First-principles data

Compound; Space group; System; Method; Remark; Result
Co3Sb4O6F6 (02-21) surface; R3; terminated by half a layer of O2F2 over Sb, from the bulk band edges; HSE06 hybrid DFT; -; E_vac − E_VBM 6.71 eV
MgIn2Ga2; P4/mbm; -; r2SCAN meta-GGA; -; "average net Bader charge per Mg atom 1.46 e; average net Bader charge per In atom -0.03 e; average net Bader charge per Ga atom -0.70 e"
AlNbO4; C2/m; hole carriers; HSE06 with spin–orbit coupling; The holes are so heavy that they may hop rather than move in bands, which the calculation assumes; "S at carrier concentration 1e+18 cm⁻³ and T = 600 K 767 μV/K; S at carrier concentration 1e+19 cm⁻³ and T = 600 K 569 μV/K; S at carrier concentration 1e+20 cm⁻³ and T = 600 K 370 μV/K; S at carrier concentration 1e+21 cm⁻³ and T = 600 K 170 μV/K"
MnCu3; I4/mmm; -; r2SCAN meta-GGA; -; "C11 177 GPa; C12 116 GPa; C13 112 GPa; C33 181 GPa; C44 96.3 GPa; C66 86.3 GPa"
SrSe2F10; C2/c; -; r2SCAN+rVV10 shifted to the HSE06 gap; -; "refractive index extrapolated to infinite wavelength 1.63; high-frequency dielectric constant ε_∞ 2.66; index of refraction at 589 nm 1.65; Δn (long-wavelength limit) 0.111; birefringence at 589 nm 0.118; ν_d 51"
ordered In0.5Al0.5S; C2/c; -; r2SCAN+rVV10 shifted to the HSE06 gap; -; "calculated absorption edge offset above E_g 0.23 eV; direct absorption edge (α = 10 μm⁻¹) 1.34 eV; absorption coefficient at 589 nm from direct transitions 14 per μm; maximum theoretical PV efficiency for a 0.5-micrometer-thick absorber (direct absorption only) 24.6 %"
CaAg2O4; I41/a; Ag vacancy; HSE06 hybrid DFT; -; "charge-state transition level (0/1-) referenced to the VBM 2.02 eV; charge-state transition level (0/1-) under the CBM 0.46 eV"
ordered Hf2Ge0.5Si0.5; I422; neutral V_Ge, 24-atom cell, μ_i = μ_i(pure element); r2SCAN meta-GGA; -; ΔE_f 3.63 eV
PaP2; P4/nmm; -; r2SCAN meta-GGA; -; "C11 226 GPa; C12 88.5 GPa; C13 86.6 GPa; C33 192 GPa; C44 62.6 GPa; C66 87.1 GPa"
Hf3Zr6O; Cmc21; -; r2SCAN meta-GGA; -; "Drude plasma energy ħΩ_p 2.69 eV; rms Fermi velocity ⟨v_F²⟩^(1/2) 3.34 ×10⁵ m/s; interconnect figure of merit ρλ 23.7 ×10⁻¹⁶ Ω m²; smallest intraband plasma frequency 1.96 eV; maximum plasma frequency 3.69 eV; resistivity scaling figure of merit ρλ for the best axis 12.5 ×10⁻¹⁶ Ω m²"
Cu2S2O7; C2/c; -; HSE06 hybrid DFT; -; "calculated smallest direct gap 3.91 eV; calculated electronic band gap E_g with SOC included 3.76 eV"
SrNi3Zn2; P6/mmm; -; r2SCAN meta-GGA; -; "average net Bader charge per Sr atom 1.31 e; average net Bader charge per Ni atom -0.41 e; average net Bader charge per Zn atom -0.04 e"